Calculated properties

PBEsol+DMFT predicts that HfRh4In2Si (P4/mmm) (-2% biaxial strain in the (001) plane) has an electronic heat capacity coefficient γ of 8.976 mJ/(mol K²).
PBEsol+DMFT gives CrIr2Rh (I4/mmm) an electronic heat capacity coefficient γ of 17.320 mJ/(mol K²).
PBEsol+DMFT predicts that Zr$_{2}$Nb$_{2}$CN$_{3}$ (Cmmm) has an electronic heat capacity coefficient γ of 7.168 mJ/(mol K²).
PBEsol+DMFT gives the NiAgCu$_{2}$(100) surface (I4/mmm) (5.6 Å slab) an electronic heat capacity coefficient γ of 15.248 mJ/(mol K²).
PBEsol+DMFT predicts that TaRuCoZn (F-43m) has an electronic heat capacity coefficient γ of 1.364 mJ/(mol K²).
PBEsol+DMFT gives Ni$_{3}$Cd (Pmm2) an electronic heat capacity coefficient γ of 35.012 mJ/(mol K²).
PBEsol+DMFT predicts that VPd$_{3}$ (P6$_{3}$/mmc) (biaxially strained by -0.75% in the (0001) plane) has an electronic heat capacity coefficient γ of 24.676 mJ/(mol K²).
PBEsol+DMFT predicts that Co$_{4}$Rh$_{5}$Zn (P4/mmm) (uniaxial [100] strain of +1%) has an electronic heat capacity coefficient γ of 99.05 mJ/(mol K²).
PBEsol+DMFT predicts that Sc$_{2}$HfTiRu$_{2}$Co$_{2}$ (P4mm) ([001], [110] shear strain component = +2.25%) has an electronic heat capacity coefficient γ of 9.936 mJ/(mol K²).
PBEsol+DMFT predicts that La$_{4}$Co$_{3}$PdGe$_{4}$N$_{4}$ (I$\bar{4}$2m) has an electronic heat capacity coefficient γ of 16.90 mJ/(mol K²).
PBEsol+DMFT predicts that Ti2S2SeTe (Pm) has an electronic heat capacity coefficient γ of 7.002 mJ/(mol K²).
PBEsol+DMFT gives iron digermanide (FeGe$_{2}$) (I4/mcm) an electronic heat capacity coefficient γ of 30.45 mJ/(mol K²).
PBEsol+DMFT predicts that Y$_{2}$Co$_{2}$Ga (Immm) has an electronic heat capacity coefficient γ of 13.800 mJ/(mol K²).
PBEsol+DMFT predicts that PdNi$_{5}$ (P$\bar{6}$m2) has an electronic heat capacity coefficient γ of 171.00 mJ/(mol K²).
PBEsol+DMFT gives MgRh$_{3}$In$_{2}$ (Cmmm) an electronic heat capacity coefficient γ of 3.654 mJ/(mol K²).
PBEsol+DMFT predicts that BaNi2Ga (R-3m) has an electronic heat capacity coefficient γ of 6.124 mJ/(mol K²).
PBEsol+DMFT predicts that TaV$_{3}$N$_{4}$ (Cmm2) has an electronic heat capacity coefficient γ of 1.736 mJ/(mol K²).
PBEsol+DMFT gives S$_{2}$Se$_{2}$VW (P$\bar{6}$m2, #187) an electronic heat capacity coefficient γ of 13.614 mJ/(mol K²).
PBEsol+DMFT predicts that V$_{5}$Pt (Cmmm) (same cell size and shape as V$_{5}$Ni) has an electronic heat capacity coefficient γ of 14.502 mJ/(mol K²).
PBEsol+DMFT predicts that the CoNiGe(100) surface (Pmc2$_{1}$) (9.4 Å slab) has an electronic heat capacity coefficient γ of 22.527 mJ/(mol K²).
PBEsol+DMFT predicts that the (100) surface of Rh2CoSe6 (C2/m) (9.1 Å film) has an electronic heat capacity coefficient γ of 29.727 mJ/(mol K²).
PBEsol+DMFT predicts that a (001) slab of kullerudite (nickel diselenide) (NiSe2) (5.4 Å slab) has an electronic heat capacity coefficient γ of 6.327 mJ/(mol K²).
PBEsol+DMFT predicts that CoPt (Pmma) has an electronic heat capacity coefficient γ of 40.50 mJ/(mol K²).
PBEsol+DMFT predicts that the (100) surface of BaRhGe3 (I4mm) (4.5 Å film) has an electronic heat capacity coefficient γ of 11.070 mJ/(mol K²).